Computed values

Ag2CdSnTe3S in No. 8
functional: r2SCAN + spin-orbit coupling
remark: The undoped crystal's own electrons and holes change the coefficient by 10 μV/K or more up to 10¹⁸ per cm³ at 300 K, up to 10¹⁹ at 600 K and up to 10²⁰ at 900 K, and the second set's often at heavier doping and lower temperature too. Those values, of which some even have their sign reversed, hang on the gap, and on giving electrons and holes the same relaxation time. r2SCAN usually makes a gap too narrow. HSE06 gives these bands a gap of 0.57 eV
undoped σ/τ along the least conducting axis at 300 K: 0.019 ×10¹⁸ per Ω m s
undoped σ/τ along the least conducting axis at 600 K: 0.32 ×10¹⁸ per Ω m s
undoped σ/τ along the least conducting axis at 900 K: 1.1 ×10¹⁸ per Ω m s

NaCdAs in No. 62
functional: r2SCAN + spin-orbit coupling
remark: The undoped crystal's own electrons and holes change the coefficient by 10 μV/K or more up to 10¹⁹ per cm³ at 300 K, up to 10¹⁹ at 600 K and up to 10²⁰ at 900 K, and the second set's often at heavier doping and lower temperature too. Those values, of which some even have their sign reversed, hang on the gap, and on giving electrons and holes the same relaxation time. r2SCAN can close a real gap. HSE06 gives these bands a gap of 0.14 eV
ratio of c-axis electrical conductivity to relaxation time at 600 K without doping: 1.0 ×10¹⁸ per Ω m s
ratio of c-axis electrical conductivity to relaxation time at 900 K without doping: 2.2 ×10¹⁸ per Ω m s

Li2NbO3 in No. 12
functional: r2SCAN + spin-orbit coupling
remark: The undoped crystal's own electrons and holes change the coefficient by 10 μV/K or more up to 10¹⁸ per cm³ at 600 K and up to 10¹⁹ at 900 K, and the second set's often at heavier doping and lower temperature too. Those values hang on the gap, and on giving electrons and holes the same relaxation time. r2SCAN usually makes a gap too narrow. HSE06 gives these bands a gap of 1.64 eV
intrinsic electrical conductivity in the most conductive direction divided by the relaxation time at 600 K: 0.0067 ×10¹⁸ per Ω m s
intrinsic electrical conductivity in the most conductive direction divided by the relaxation time at 900 K: 0.14 ×10¹⁸ per Ω m s
intrinsic conductivity per relaxation time σ/τ at 600 K along the second most conductive axis: 0.0049 ×10¹⁸ per Ω m s
intrinsic conductivity per relaxation time σ/τ at 900 K along the second most conductive axis: 0.097 ×10¹⁸ per Ω m s
undoped σ/τ along the least conducting axis at 600 K: 0.0044 ×10¹⁸ per Ω m s
undoped σ/τ along the least conducting axis at 900 K: 0.093 ×10¹⁸ per Ω m s

zinc-blende cadmium telluride in No. 216
functional: HSE06 + spin-orbit coupling
intrinsic conductivity per unit relaxation time (σ/τ) at T = 900 K: 0.0016 ×10¹⁸ per Ω m s

TlTbSe2 in No. 166
functional: r2SCAN + spin-orbit coupling
relaxation-time-normalized electrical conductivity of the undoped crystal parallel to the a axis at 900 K: 0.0015 ×10¹⁸ per Ω m s
ratio of c-axis electrical conductivity to relaxation time at 900 K without doping: 0.0023 ×10¹⁸ per Ω m s

hexagonal rubidium antimonide in No. 194
functional: HSE06 + spin-orbit coupling
relaxation-time-normalized electrical conductivity of the undoped crystal parallel to the a axis at 600 K: 0.044 ×10¹⁸ per Ω m s
relaxation-time-normalized electrical conductivity of the undoped crystal parallel to the a axis at 900 K: 0.46 ×10¹⁸ per Ω m s
ratio of c-axis electrical conductivity to relaxation time at 600 K without doping: 0.058 ×10¹⁸ per Ω m s
ratio of c-axis electrical conductivity to relaxation time at 900 K without doping: 0.60 ×10¹⁸ per Ω m s

La3Si3Cl2 in No. 12
functional: r2SCAN + spin-orbit coupling
remark: The undoped crystal's own electrons and holes change the coefficient by 10 μV/K or more up to 10²¹ per cm³ at 300 K, up to 10²¹ at 600 K and up to 10²¹ at 900 K, and the second set's often at heavier doping and lower temperature too. Those values, of which some even have their sign reversed, hang on the overlap, and on giving electrons and holes the same relaxation time. r2SCAN can close a real gap. HSE06 gives these bands no gap
intrinsic conductivity per unit relaxation time (σ/τ) at T = 300 K: 69 ×10¹⁸ per Ω m s
intrinsic conductivity per unit relaxation time (σ/τ) at T = 600 K: 68 ×10¹⁸ per Ω m s
intrinsic conductivity per unit relaxation time (σ/τ) at T = 900 K: 67 ×10¹⁸ per Ω m s

AlGeTe in R-3m
functional: HSE06 + spin-orbit coupling
relaxation-time-normalized electrical conductivity of the undoped crystal parallel to the a axis at 600 K: 3.1e-05 ×10¹⁸ per Ω m s
relaxation-time-normalized electrical conductivity of the undoped crystal parallel to the a axis at 900 K: 0.0029 ×10¹⁸ per Ω m s
ratio of c-axis electrical conductivity to relaxation time at 600 K without doping: 3e-05 ×10¹⁸ per Ω m s
ratio of c-axis electrical conductivity to relaxation time at 900 K without doping: 0.0036 ×10¹⁸ per Ω m s

MgHfN2 in No. 141
functional: r2SCAN + spin-orbit coupling
relaxation-time-normalized electrical conductivity of the undoped crystal parallel to the a axis at 600 K: 0.00010 ×10¹⁸ per Ω m s
relaxation-time-normalized electrical conductivity of the undoped crystal parallel to the a axis at 900 K: 0.0076 ×10¹⁸ per Ω m s
ratio of c-axis electrical conductivity to relaxation time at 600 K without doping: 3.1e-05 ×10¹⁸ per Ω m s
ratio of c-axis electrical conductivity to relaxation time at 900 K without doping: 0.0023 ×10¹⁸ per Ω m s

Cs2SnAs2 in No. 72
functional: HSE06 + spin-orbit coupling
intrinsic conductivity per unit relaxation time (σ/τ) at T = 900 K: 0.00023 ×10¹⁸ per Ω m s

Cd4ZnSe5 in R3m
functional: r2SCAN + spin-orbit coupling
remark: The undoped crystal's own electrons and holes change the coefficient by 10 μV/K or more up to 10¹⁸ per cm³ at 900 K, and the second set's often at heavier doping and lower temperature too. Those values hang on the gap, and on giving electrons and holes the same relaxation time. r2SCAN usually makes a gap too narrow. HSE06 gives these bands a gap of 1.45 eV
intrinsic conductivity per unit relaxation time (σ/τ) at T = 600 K: 0.00023 ×10¹⁸ per Ω m s
intrinsic conductivity per unit relaxation time (σ/τ) at T = 900 K: 0.011 ×10¹⁸ per Ω m s

NbSiAs in No. 129
functional: r2SCAN + spin-orbit coupling
remark: The undoped crystal's own electrons and holes change the coefficient by 10 μV/K or more up to 10²¹ per cm³ at 300 K, up to 10²¹ at 600 K and up to 10²¹ at 900 K, and the second set's often at heavier doping and lower temperature too. Those values, of which some even have their sign reversed, hang on the overlap, and on giving electrons and holes the same relaxation time. r2SCAN can close a real gap. HSE06 gives these bands no gap
intrinsic conductivity per unit relaxation time (σ/τ) at T = 300 K: 80 ×10¹⁸ per Ω m s
intrinsic conductivity per unit relaxation time (σ/τ) at T = 600 K: 91 ×10¹⁸ per Ω m s
intrinsic conductivity per unit relaxation time (σ/τ) at T = 900 K: 100 ×10¹⁸ per Ω m s

AlTe in P63/mmc
functional: HSE06 + spin-orbit coupling
relaxation-time-normalized electrical conductivity of the undoped crystal parallel to the a axis at 900 K: 0.0017 ×10¹⁸ per Ω m s
ratio of c-axis electrical conductivity to relaxation time at 900 K without doping: 0.0031 ×10¹⁸ per Ω m s

RhSeF in No. 156
functional: HSE06 + spin-orbit coupling
relaxation-time-normalized electrical conductivity of the undoped crystal parallel to the a axis at 900 K: 0.00015 ×10¹⁸ per Ω m s
ratio of c-axis electrical conductivity to relaxation time at 900 K without doping: 0.00019 ×10¹⁸ per Ω m s

TbAuSn in P63mc
functional: r2SCAN + spin-orbit coupling
remark: The undoped crystal's own electrons and holes change the coefficient by 10 μV/K or more up to 10²⁰ per cm³ at 300 K, up to 10²⁰ at 600 K and up to 10²⁰ at 900 K, and the second set's often at heavier doping and lower temperature too. Those values, of which some even have their sign reversed, hang on the overlap, and on giving electrons and holes the same relaxation time. r2SCAN can close a real gap. In the DFT code and without spin-orbit coupling, HSE06 gives these bands no gap
intrinsic conductivity per unit relaxation time (σ/τ) at T = 300 K: 48 ×10¹⁸ per Ω m s
intrinsic conductivity per unit relaxation time (σ/τ) at T = 600 K: 50 ×10¹⁸ per Ω m s
intrinsic conductivity per unit relaxation time (σ/τ) at T = 900 K: 54 ×10¹⁸ per Ω m s

Al2BiSb in No. 122
functional: HSE06 + spin-orbit coupling
intrinsic conductivity per unit relaxation time (σ/τ) at T = 600 K: 0.00065 ×10¹⁸ per Ω m s
intrinsic conductivity per unit relaxation time (σ/τ) at T = 900 K: 0.024 ×10¹⁸ per Ω m s

AgGaOS in No. 14
functional: r2SCAN + spin-orbit coupling
remark: The undoped crystal's own electrons and holes change the coefficient by 10 μV/K or more up to 10¹⁸ per cm³ at 900 K, and the second set's often at heavier doping and lower temperature too. Those values hang on the gap, and on giving electrons and holes the same relaxation time. r2SCAN usually makes a gap too narrow. HSE06 gives these bands a gap of 1.91 eV
intrinsic electrical conductivity in the most conductive direction divided by the relaxation time at 900 K: 0.0076 ×10¹⁸ per Ω m s
intrinsic conductivity per relaxation time σ/τ at 900 K along the second most conductive axis: 0.0058 ×10¹⁸ per Ω m s
undoped σ/τ along the least conducting axis at 900 K: 0.0056 ×10¹⁸ per Ω m s

Ag4(SO4)Te in No. 198
functional: r2SCAN + spin-orbit coupling
remark: The undoped crystal's own electrons and holes change the coefficient by 10 μV/K or more up to 10¹⁸ per cm³ at 900 K, and the second set's often at heavier doping and lower temperature too. Those values hang on the gap, and on giving electrons and holes the same relaxation time. r2SCAN usually makes a gap too narrow. HSE06 gives these bands a gap of 1.73 eV; The holes are so heavy that they may hop rather than move in bands, which the calculation assumes
intrinsic conductivity per unit relaxation time (σ/τ) at T = 900 K: 0.0079 ×10¹⁸ per Ω m s

RhAsP in No. 14
functional: HSE06 + spin-orbit coupling
intrinsic electrical conductivity in the most conductive direction divided by the relaxation time at 600 K: 0.0061 ×10¹⁸ per Ω m s
intrinsic electrical conductivity in the most conductive direction divided by the relaxation time at 900 K: 0.18 ×10¹⁸ per Ω m s
intrinsic conductivity per relaxation time σ/τ at 600 K along the second most conductive axis: 0.0048 ×10¹⁸ per Ω m s
intrinsic conductivity per relaxation time σ/τ at 900 K along the second most conductive axis: 0.14 ×10¹⁸ per Ω m s
undoped σ/τ along the least conducting axis at 600 K: 0.0032 ×10¹⁸ per Ω m s
undoped σ/τ along the least conducting axis at 900 K: 0.098 ×10¹⁸ per Ω m s

SrWN3 in No. 1
functional: HSE06 + spin-orbit coupling
intrinsic conductivity per unit relaxation time (σ/τ) at T = 900 K: 9.9e-05 ×10¹⁸ per Ω m s

C14 HfAl2 in P63/mmc
functional: r2SCAN + spin-orbit coupling
remark: The undoped crystal's own electrons and holes change the coefficient by 10 μV/K or more up to 10²¹ per cm³ at 300 K, up to 10²¹ at 600 K and up to 10²¹ at 900 K, and the second set's often at heavier doping and lower temperature too. Those values, of which some even have their sign reversed, hang on the overlap, and on giving electrons and holes the same relaxation time. HSE06 gives these bands no gap
intrinsic conductivity per unit relaxation time (σ/τ) at T = 300 K: 74 ×10¹⁸ per Ω m s
intrinsic conductivity per unit relaxation time (σ/τ) at T = 600 K: 93 ×10¹⁸ per Ω m s
intrinsic conductivity per unit relaxation time (σ/τ) at T = 900 K: 110 ×10¹⁸ per Ω m s

MgIn2Te2Se2 in No. 5
functional: r2SCAN + spin-orbit coupling
intrinsic electrical conductivity in the most conductive direction divided by the relaxation time at 900 K: 0.00087 ×10¹⁸ per Ω m s
intrinsic conductivity per relaxation time σ/τ at 900 K along the second most conductive axis: 0.00046 ×10¹⁸ per Ω m s
undoped σ/τ along the least conducting axis at 900 K: 0.00045 ×10¹⁸ per Ω m s

In2Te5 in I4/m
functional: HSE06 + spin-orbit coupling
relaxation-time-normalized electrical conductivity of the undoped crystal parallel to the a axis at 900 K: 0.0025 ×10¹⁸ per Ω m s
ratio of c-axis electrical conductivity to relaxation time at 900 K without doping: 0.0032 ×10¹⁸ per Ω m s

SrP3 in C2/m
functional: r2SCAN + spin-orbit coupling
remark: The undoped crystal's own electrons and holes change the coefficient by 10 μV/K or more up to 10¹⁹ per cm³ at 300 K, up to 10²⁰ at 600 K and up to 10²⁰ at 900 K, and the second set's often at heavier doping and lower temperature too. Those values hang on the gap, and on giving electrons and holes the same relaxation time. r2SCAN can close a real gap. HSE06 gives these bands a gap of 0.31 eV
intrinsic conductivity per unit relaxation time (σ/τ) at T = 300 K: 0.94 ×10¹⁸ per Ω m s
intrinsic conductivity per unit relaxation time (σ/τ) at T = 600 K: 2.3 ×10¹⁸ per Ω m s
intrinsic conductivity per unit relaxation time (σ/τ) at T = 900 K: 4.5 ×10¹⁸ per Ω m s